First-principles data

Ge2RuI6 (C2/m) / r2SCAN / density 5.13 g/cm³ / energy above competing phases 50 meV/atom / cohesive energy 2.65 eV/atom
BeAlB (#189) / PBE / density 2.80 g/cm³ / energy above competing phases 100 meV/atom / cohesive energy 4.42 eV/atom / states at Fermi level 0.14 per eV per atom